DFT results

Q: What does r²SCAN+U give for Ca₂AlVO₅ [Cm]?
A: The band gap pressure coefficient is 0.8 meV/GPa, the calculated ∂Eg/∂(ln V) is -0.12 eV, the calculated direct-gap volume deformation potential aV is 0.19 eV, the log-log slope of magnetic moment versus volume is 0.16 and the B is 144 GPa.

Task: estimate the DD-RSH-CAM result for a missing S atom in AgCuCdSiS₄ [I4̄].
Answer: transition level (2+/0) above Ev 0.77 eV, transition level (2+/0) below Ec 1.94 eV, acceptor level (0/-) above Ev 2.39 eV and acceptor level (0/-) below Ec 0.32 eV